CdFe2Mn2Ta in C2, no. 5 / PBEsol+DMFT / electronic specific heat coefficient: 64.08 mJ/(mol K²)
Cs2F6MnNa in I4/mmm, no. 139 / r2SCAN+U / molar heat capacity at constant volume at 50 K: 65 J/(mol K) / molar heat capacity at constant volume at 100 K: 138 J/(mol K) / molar heat capacity at constant volume at 200 K: 202 J/(mol K) / molar heat capacity at constant volume at 298 K: 224 J/(mol K) / molar heat capacity at constant volume at 600 K: 242 J/(mol K) / molar heat capacity at constant volume at 1000 K: 247 J/(mol K)
As2BaGa2 in P21/c, no. 14 / r2SCAN+rVV10 / molar heat capacity at constant volume at 50 K: 47.5 J/(mol K) / molar heat capacity at constant volume at 100 K: 88.0 J/(mol K) / molar heat capacity at constant volume at 200 K: 113.0 J/(mol K) / molar heat capacity at constant volume at 298 K: 119.0 J/(mol K) / molar heat capacity at constant volume at 600 K: 123.5 J/(mol K) / molar heat capacity at constant volume at 1000 K: 124.0 J/(mol K)
Mo2CrRuN4 in P-3m1, (10-10) surface, 9.7 Å film / PBEsol+DMFT / electronic specific heat coefficient: 18.160 mJ/(mol K²)
Au4Mg4Sc3 in Immm, no. 71 / DFT (r2SCAN) / ΔE_hull: 53 meV atom⁻¹ / E_coh: 3.58 eV/atom / Fermi-level density of states: 0.51 per eV per atom / bare electronic specific heat coefficient γ: 13.3 mJ/(mol K²) / density: 7.60 g/cm^3 / ΔEf with SOC: -0.642 eV/atom
PtRhTa in Imm2, no. 44 / DFT (r2SCAN) / ΔE_hull: 69 meV atom⁻¹ / E_coh: 7.01 eV/atom / Fermi-level density of states: 0.60 per eV per atom / bare electronic specific heat coefficient γ: 4.29 mJ/(mol K²) / density: 17.17 g/cm^3 / ΔEf with SOC: -0.652 eV/atom
CaMgZnF6 in P-31c / DFT (r2SCAN) / phonon entropy at 50 K: 12.6 J/(mol K) / phonon entropy at 100 K: 50.4 J/(mol K) / phonon entropy at 200 K: 136.8 J/(mol K) / phonon entropy at 298 K: 207.0 J/(mol K) / phonon entropy at 600 K: 350.1 J/(mol K) / phonon entropy at 1000 K: 461.7 J/(mol K)
Ga2Sr6Zn in Immm, no. 71 / DFT (r2SCAN) / ΔE_hull: 59 meV atom⁻¹ / E_coh: 2.21 eV/atom / Fermi-level density of states: 0.71 per eV per atom / bare electronic specific heat coefficient γ: 14.94 mJ/(mol K²) / density: 3.50 g/cm^3
chalcopyrite lithium indium telluride (LiInTe2) / r2SCAN+rVV10 / molar heat capacity at constant volume at 50 K: 42.4 J/(mol K) / molar heat capacity at constant volume at 100 K: 66.8 J/(mol K) / molar heat capacity at constant volume at 200 K: 87.2 J/(mol K) / molar heat capacity at constant volume at 298 K: 93.6 J/(mol K) / molar heat capacity at constant volume at 600 K: 98.0 J/(mol K) / molar heat capacity at constant volume at 1000 K: 99.2 J/(mol K)
O4SbSc in Cmmm, no. 65 / PBEsol, quasi-harmonic to first order, at constant pressure, with the electrons' part, if any / constant-pressure heat capacity at 300 K calculated with PBEsol: 112.8 J/(mol K)
SrNi3P3 in Pm-3n / DFT (r2SCAN) / ΔE_hull: 97 meV atom⁻¹ / E_coh: 4.38 eV/atom / Fermi-level density of states: 0.60 per eV per atom / bare electronic specific heat coefficient γ: 9.87 mJ/(mol K²) / density: 5.04 g/cm^3
amorphous Si72Y21Al7 oxynitride with 72% N / r2SCAN+rVV10 (remark: a learned potential made the glass) / vibrational entropy (300 K): 1.58 k_B per atom / zero point energy EZP: 99.3 meV atom⁻¹
AuBiSr in P-6m2, no. 187 / r2SCAN+rVV10 / ΔE_hull: 51 meV atom⁻¹ / E_coh: 3.55 eV/atom / Fermi-level density of states: 0.24 per eV per atom / bare electronic specific heat coefficient γ: 1.68 mJ/(mol K²) / density: 9.11 g/cm^3 / ΔEf with SOC: -0.762 eV/atom
As4Mg3Ni7 in C2/m, no. 12 / DFT (r2SCAN) / ΔE_hull: 19 meV atom⁻¹ / E_coh: 3.89 eV/atom / Fermi-level density of states: 0.54 per eV per atom / bare electronic specific heat coefficient γ: 17.8 mJ/(mol K²) / density: 6.77 g/cm^3
La2Ni9Al16 in Immm / DFT (r2SCAN) / ΔE_hull: 33 meV atom⁻¹ / E_coh: 4.58 eV/atom / Fermi-level density of states: 0.31 per eV per atom / bare electronic specific heat coefficient γ: 19.7 mJ/(mol K²) / density: 5.12 g/cm^3
TiTaSb in I4/mmm / PBEsol+DMFT / electronic specific heat coefficient: 4.965 mJ/(mol K²)
iron dinitride (FeN2) in Pnnm, no. 58 / DFT (r2SCAN) / ΔE_hull: 269 meV atom⁻¹ / E_coh: 4.58 eV/atom / Fermi-level density of states: 0.22 per eV per atom / bare electronic specific heat coefficient γ: 1.53 mJ/(mol K²) / density: 5.77 g/cm^3
GaI4MoO in C2, no. 5 / PBEsol+DMFT / electronic specific heat coefficient: 38.479 mJ/(mol K²)
LaAu2Al2 in P4/nmm / DFT (r2SCAN) / ΔE_hull: 0.0 meV atom⁻¹ / E_coh: 4.42 eV/atom / Fermi-level density of states: 0.54 per eV per atom / bare electronic specific heat coefficient γ: 6.30 mJ/(mol K²) / density: 9.37 g/cm^3 / ΔEf with SOC: -0.865 eV/atom
pyrite-type ZnSe2 in Pa-3 / r2SCAN, harmonic / lattice vibrational entropy (r2SCAN, T = 298 K): 117.0 J/(mol K) / r2SCAN frequency of the highest-lying Γ phonon before the LO-TO correction: 274 cm-1 / softest unstable phonon frequency calculated with the r2SCAN functional (negative, or 0 if there is none): 0 cm-1 / r2SCAN frequency of the lowest optical mode at Γ (negative values denote imaginary frequencies): 58 cm-1 / average phonon frequency (r2SCAN): 134 cm-1 / zero-point energy EZP from r2SCAN phonons: 24.9 meV atom⁻¹
CsErS2 in R-3m, no. 166 / r2SCAN+rVV10 / phonon entropy at 50 K: 22.4 J/(mol K) / phonon entropy at 100 K: 58.0 J/(mol K) / phonon entropy at 200 K: 112.4 J/(mol K) / phonon entropy at 298 K: 148.8 J/(mol K) / phonon entropy at 600 K: 216.4 J/(mol K) / phonon entropy at 1000 K: 266.8 J/(mol K)
Al2CdTi in P4/mmm, no. 123 / PBEsol+DMFT / electronic specific heat coefficient: 3.764 mJ/(mol K²)
amorphous Al60Ti40 oxide / r2SCAN+rVV10 (remark: a learned potential made the glass) / vibrational entropy (300 K): 1.74 k_B per atom / zero point energy EZP: 84.4 meV atom⁻¹
Zr2CoAu in P4/mmm / DFT (r2SCAN) / ΔE_hull: 57 meV atom⁻¹ / E_coh: 5.28 eV/atom / Fermi-level density of states: 0.81 per eV per atom / bare electronic specific heat coefficient γ: 7.60 mJ/(mol K²) / density: 9.96 g/cm^3 / ΔEf with SOC: -0.418 eV/atom
NbPdAu in I4mm / DFT (r2SCAN) / ΔE_hull: 88 meV atom⁻¹ / E_coh: 4.91 eV/atom / Fermi-level density of states: 0.72 per eV per atom / bare electronic specific heat coefficient γ: 5.10 mJ/(mol K²) / density: 13.27 g/cm^3 / ΔEf with SOC: -0.268 eV/atom
FeIn4Y in Cmcm, no. 63 / DFT (r2SCAN) / ΔE_hull: 147 meV atom⁻¹ / E_coh: 3.27 eV/atom / Fermi-level density of states: 0.49 per eV per atom / bare electronic specific heat coefficient γ: 7.02 mJ/(mol K²) / density: 7.39 g/cm^3
CuS3Ti in Pnma, no. 62 / DFT (r2SCAN) / ΔE_hull: 73 meV atom⁻¹ / E_coh: 4.43 eV/atom / Fermi-level density of states: 0.54 per eV per atom / bare electronic specific heat coefficient γ: 6.35 mJ/(mol K²) / density: 3.60 g/cm^3
WCoCu in I4mm, on the lattice of WRuCu / PBEsol+DMFT / electronic specific heat coefficient: 5.136 mJ/(mol K²)
Hf4VC5, (001) film, about 11 Å thick ({100} on the underlying cubic axes), with B for the outermost C / PBEsol+DMFT (remark: doubtful: the k-mesh, or the interpolation on it, may be too coarse) / electronic specific heat coefficient: 6.99 mJ/(mol K²)
Zr6ON2 in Pnnm / DFT (r2SCAN) / ΔE_hull: 35 meV atom⁻¹ / E_coh: 6.72 eV/atom / Fermi-level density of states: 0.70 per eV per atom / bare electronic specific heat coefficient γ: 14.85 mJ/(mol K²) / density: 6.77 g/cm^3
Cd2SrO3 in P-3m1 / PET-OMAD-S (machine-learned potential) / entropy at 298.15 K: 174.12 J/(mol K)
RhTa2V3 in R-3m, no. 166 / PBEsol+DMFT / electronic specific heat coefficient: 19.242 mJ/(mol K²)